Computed values

Ba2PdAuP2 (space group P-6m2), at 4 GPa | HSE06 (remark: without LO-TO splitting) | highest zone-center phonon 271 cm⁻¹
Al₅P₂As₂Sb (space group No. 119) | PET-OMat-S (machine-learned potential) | lowest optical phonon at the zone centre (negative if imaginary) 60.63 cm⁻¹ | mean lattice thermal conductivity at 300 K 27.11 W/(m K) | lattice thermal conductivity across the c axis at 300 K 33.02 W/(m K) | mean lattice thermal conductivity at 300 K with a single isotope of each element 27.32 W/(m K)